DFT results

r²SCAN+U+rVV10 gives WK2Br4Cl2 [C2/m] an absolute value of the nuclear quadrupole coupling constant of chlorine of 21.6 MHz and a highest NQR transition frequency for Cl of 11.2 MHz. r²SCAN predicts that the Zr-Co-Ga compound Zr4Co7Ga6 [Im-3m] has an absolute value of the nuclear quadrupole coupling constant of gallium of 14.9 MHz and a highest NQR transition frequency for Ga of 7.44 MHz.